First-principles data

[PET-OMat-S (machine-learned potential)] AlInSc2N4 in No. 8: unit cell volume = 178.5 Å³, number of formula units Z = 2
[MACE-MPA-0 (machine-learned potential)] CdTa2O6 in C2/m: unit cell volume (Z = 2) = 250.9 Å³
[DFT (r2SCAN)] PdNiPt10 in No. 10 (remark: doubtful): conventional cell volume (Z = 1) = 182.2 Å³
[DFT (r2SCAN)] Nb2BaSi4O14 in No. 35: unit cell volume (Z = 4) = 1249 Å³
[DFT (LDA)] PtS2 in P-3m1: conventional cell volume = 49.62 Å³, number of formula units Z = 1, volume per atom = 16.54 Å³
[hybrid DFT (HSE06)] ZnMoV2 in No. 71: cell volume V (Z = 2) = 110.3 Å³
[Stillinger-Weber (force field)] zincblende zinc(II) selenide in No. 216: volume of the unit cell (Z = 4) = 182.2 Å³, volume per atom = 22.77 Å³
[DFT (PBEsol)] WSnO5 in No. 6: unit cell volume (7 atoms) = 95.52 Å³, volume per atom = 13.65 Å³